Calculated properties

| crystal | symmetry | theory | unit-cell volume [Å³] | number of atoms in the cell | volume per atom [Å³] |
|---|---|---|---|---|---|
| HfRuPtSi2 | I-4m2 | r²SCAN | 153.8 | 10 | 15.38 |